First-principles data

r2SCAN gives hexagonal RhMnAs (space group P$\bar{6}$2m, no. 189) a G of 53 GPa and an elastic modulus (E) of 142 GPa.

r²SCAN+rVV10 gives rhombohedral ScSiSe$_{3}$ (space group R$\bar{3}$, no. 148) an in-plane (ab) electron effective mass of 0.66 m_e.

HSE06 predicts that tetragonal AlCs$_{4}$SbCl$_{12}$ (space group P4/mmm, no. 123) has a calculated E$_{g}$ (with SOC) of 1.80 eV.

HSE06 + SOC gives p-type carriers in monoclinic TaMg$_{2}$N$_{3}$ (space group C2/c, no. 15) a peak τ-scaled power factor σS²/τ at 600 K under the constraint abs(S) ≥ 100 μV K⁻¹ of 9.7 ×10¹⁰ W/(m K² s).